Compound & Space group & System & Functional & Result \\
\hline
Be2SeS & I-42d & - & r2SCAN shifted to the HSE06 gap & RI (long-wavelength limit) 2.30; high-frequency dielectric constant 5.29; real refractive index (589 nm) 2.37; zero-frequency electronic birefringence Δn(0) 0.002; optical birefringence at 589 nm 0.002; Abbe number 28 \\
Sn₆TeSe₂S₃ & No. 12 & - & r2SCAN+rVV10 & DOS at the Fermi level (SOC included) 0.03 per eV per atom \\
BaBAsO₅ & No. 152 & - & DFT-HSE06 & calculated min. direct gap 5.82 eV \\
MgCrH₆ & No. 148 & - & DFT (LDA) & density of electronic states g(E) within roughly 0.2 eV on either side of the Fermi level 0.131 states/eV per atom; spin polarization around the Fermi energy -24.00 %; maximum spin magnetic moment on a single atom 2.038 μB \\
Sr2GeO4 & P21/c & - & DFT-r2SCAN & hydrostatic pressure coefficient of the energy gap 74.2 meV/GPa; calculated volumetric deformation potential of the energy gap -6.48 eV; calculated hydrostatic deformation potential of the lowest direct gap (dE/d ln V) -6.47 eV; bulk modulus 87.3 GPa \\
Zr6In2C & P4/mmm & - & DFT-r2SCAN & g(EF) 0.75 per eV per atom \\
BₓGa₁₋ₓN (x = 0.923) & No. 216 & configurationally random alloy & DFT-r2SCAN & alloy formation energy relative to the end members 110.9 meV atom⁻¹; interaction parameter Ω 3.124 eV per shared site; crystal density 3.90 g/cm^3; excess volume over the linear Vegard interpolation between end members 0.5 % \\
U₃Pd₂₀Si₆ & No. 225 & - & DFT-r2SCAN & average QTAIM atomic volume of U 19.5 Å^3; average QTAIM atomic volume of Pd 17.2 Å^3; average QTAIM atomic volume of Si 10.0 Å^3 \\